Computed values

When Ni0.8Co0.2 (alloy, fcc, Fm-3m) is measured, the saturation magnetisation is 0.91 T.
Q: What does r²SCAN give for rhombohedral CoNi₄ (R-3m)?
A: The magnetisation is 1.06 T and the spin polarisation at Fermi level is -76 %.

Task: estimate the r2SCAN+rVV10 result for P6₃/mmc Ti₂InN(0001)/R-3m Bi₂Se₃(0001).
Answer: shortest distance across 2.49 Å and interface dipole -1.09 eV

Task: estimate the r2SCAN with HSE06 band edges result for Si(110) covered by ZrVSi (remark: this method failed its lab check).
Answer: electron barrier 0.29 eV and hole barrier 0.83 eV

Q: What does r²SCAN give for trirutile Bi₂MgO₆?
A: The nearest neighbours (Mg–O) is 2.08 Å and the nearest neighbours (Bi–O) is 2.10 Å.

Task: estimate the r²SCAN result for trigonal CaY₂Ag₃ (P-3m1).
Answer: reflectance (450 nm) 38 %, reflectance (550 nm) 42 %, reflectance (633 nm) 48 % and reflectance (650 nm) 56 %

Task: estimate the PBEsol result for Sr4N2HBr (R-3m).
Answer: lowest optical phonon at the zone centre (negative if imaginary) 42.89 cm⁻¹, mean electronic relative permittivity 5.435, long-wavelength refractive index (mean over directions) 2.331 and birefringence (extraordinary less ordinary index) -0.045

Q: What does r2SCAN+U give for cubic MnZrF6 (Fm-3m)?
A: The Neel temperature is 2.1 K, the mean field temperature is 3.0 K, the Curie Weiss temperature is -5.1 K and the magnon bandwidth is 0.42 meV.

Task: estimate the SOGGA11 result for Ti4Ta4CrMo (P-1) (-3.6% biaxial strain in the (001) plane).
Answer: density of states within about 0.2 eV of the Fermi level 1.390 states/eV per atom, energy relative to the unstrained cell 35.46 meV/atom and mean in-plane stress, positive in tension -8.907 GPa

Q: What does a model fitted to full electron-phonon transport (PBEsol, on bands fitted to HSE06's) give for Ag2SiS3 (Cc)?
A: The best power factor with electrons, as a mean over directions, by a model fitted to full matrix elements is 5.2 μW/(cm K²).

Q: What does PET-MAD-S 1.6+D3(BJ) (machine-learned potential) give for orthorhombic ordered AlP₀.₆As₀.₄ (Imm2) (remark: without LO-TO splitting)?
A: The top optical phonon is 450 cm-1.

Q: What does r²SCAN give for tetragonal LaYRh₄Ge₄ (P4/mmm)?
A: The permittivity at 633 nm (ε1) is 1.2 and the permittivity at 633 nm (ε2) is 16.

Q: What does r2SCAN+U give for monoclinic BaCo₂(PO₄)₂ (P2₁/c)?
A: The nearest neighbours (P–O) is 1.53 Å, the nearest neighbours (Co–O) is 1.97 Å and the nearest neighbours (Ba–O) is 2.76 Å.

Task: estimate the r2SCAN+rVV10 with HSE06 band edges result for a P-4m2 Ga₂AsP(100) [zincblende (110)]/P-3m1 Er₂O₂Se(01-11) junction (remark: 4f levels left out).
Answer: valence offset (film less substrate) 0.93 eV and conduction offset (film less substrate) -0.28 eV

Q: What does r²SCAN give for tetragonal Hf₂RhCu (P4/mmm)?
A: The bulk modulus is 165 GPa.

Q: What does r2SCAN+rVV10 give for orthorhombic ordered Rb₀.₅Li₀.₅YSe₂ (Cmcm)?
A: The nearest neighbours (Li–Se) is 2.46 Å, the nearest neighbours (Y–Se) is 2.84 Å and the nearest neighbours (Rb–Se) is 3.32 Å.

Task: estimate the r²SCAN result for Ca2Pd5Sn3 (Cmc21).
Answer: electrons per atom (filled shells, Pd 4d) 9.4, band centre from the Fermi level (filled shells, Pd 4d) -3.01 eV, electrons per atom (filled shells, Sn 5s) 1.5, band centre from the Fermi level (filled shells, Sn 5s) -7.68 eV, electrons per atom (filled shells, Sn 5p) 2.9 and band centre from the Fermi level (filled shells, Sn 5p) -3.01 eV

Q: What does HSE06 give for monoclinic SbGa₃N₃As (Cm)?
A: The energy of formation is 0.13 eV/atom.

Task: estimate the r²SCAN result for YVCo2Sb2 (Pmn21).
Answer: energy of formation -0.47 eV/atom

Task: estimate the r²SCAN result for trigonal LiTaO₂ (P3m1) (P3m1-type order, 38% pairs of dissimilar atoms).
Answer: computed band gap 0.00 eV

Task: estimate the PBEsol+DMFT result for Pt substituting for Ir in IrRhCoAl3 (P4mm) (1 in 4).
Answer: largest lasting moment of a d shell in the paramagnet 0.355 μB and largest instantaneous moment of a d shell 1.359 μB

Task: estimate the r2SCAN+DMFT at 600 K with a fixed double counting result for tetragonal TiCo₈ (I4/mmm) (double counting: fixed, bands: r2scan, kelvin: 600).
Answer: magnetic ions' share of the states at the poorer edge of the gap by DMFT, taken as 0 if there is no gap or a wide band sets it 0.00 %

Task: estimate the r2SCAN and r2SCAN+rVV10 result for Sn4SeS3 (Pm) (remark: signs depend on the cell's orientation).
Answer: ions' part of the Pockels coefficient (r33) 3.04 pm/V, ions' part of the Pockels coefficient (r11) 2.60 pm/V, ions' part of the Pockels coefficient (r62) 1.67 pm/V, ions' part of the Pockels coefficient (r21) 1.63 pm/V, ions' part of the Pockels coefficient (r13) 1.35 pm/V and ions' part of the Pockels coefficient (r23) 0.75 pm/V

Task: estimate the r²SCAN result for Ti2CrB6 (P6/mmm).
Answer: computed band gap 0.00 eV

Task: estimate the r²SCAN result for tetragonal La₅YMg₄ (P4/mmm).
Answer: bulk modulus 34 GPa

Task: estimate the r2SCAN+rVV10 result for orthorhombic Rb₂AuVSe₄ (Fddd).
Answer: field gradient Vzz (Rb) 0.84 ×10²¹ V/m², field gradient's asymmetry (Rb) 0.22, quadrupole coupling size (Rb) 2.70 MHz, highest NQR line (Rb) 1.36 MHz, field gradient Vzz (V) -0.90 ×10²¹ V/m² and field gradient's asymmetry (V) 0.79

Q: What does r2SCAN+rVV10 give for a neutral vacancy on the Zn sublattice in orthorhombic SrZnO₂ (Pnma)?
A: The change of the net moment by a vacancy is 1.77 μB.

Q: What does BLYP give for TaCl5 (C2/m) (remark: it relaxed far from the starting structure)?
A: The lattice constant a is 32.537 Å, the lattice constant b is 26.595 Å, the lattice constant c is 10.879 Å and the cell angle β is 91.34 degrees.

Task: estimate the r2SCAN+rVV10 with HSE06 band edges result for the MoSSe/W₀.₇₅Mo₀.₂₅Se₂ vdW heterojunction (remark: this method failed a lab check: barrier for holes).
Answer: hole barrier from the lower sheet into the upper 0.253 eV

Task: estimate the r²SCAN result for rhombohedral PbMgF₆ (R-3).
Answer: bulk modulus 24 GPa

Q: What does r²SCAN give for tetragonal YAg₄ (I4/m)?
A: The reflectance (450 nm) is 56 %, the reflectance (550 nm) is 62 %, the reflectance (633 nm) is 65 % and the reflectance (650 nm) is 65 %.

Q: What does HSE06 + SOC give for n-type conduction in orthorhombic CuInSeS (I2₁2₁2₁)?
A: The Seebeck coefficient at 600 K (doping 1e+18 per cm³) is -314 μV/K, the Seebeck coefficient at 600 K (doping 1e+19 per cm³) is -141 μV/K and the Seebeck coefficient at 600 K (doping 1e+20 per cm³) is -46 μV/K.

Q: What does r2SCAN + SOC give for K2Li2GeO4 (P-1)?
A: The r2SCAN gap with the coupling is 4.32 eV.